Simulation summary

With DFT-r2SCAN, we obtain for the (100) orthorhombic Pd2In surface in Pnma, No. 62 (d_slab = 5.6 Å) an E_vac − EF of 4.39 eV.

With DFT-r2SCAN, we obtain for the (111) cubic TaNi4Pd surface in F-43m, No. 216 (terminated by Pd over Ni) an E_vac − EF of 5.07 eV.

With DFT (LDA), we obtain for the (100) cubic CeN surface in Fm-3m, No. 225 an E_vac − EF of 2.03 eV.

With DFT-r2SCAN, we obtain for the (101) surface of CaZn2 in Imma (ending in Ca over 2 Zn) an E_vac − EF of 2.52 eV.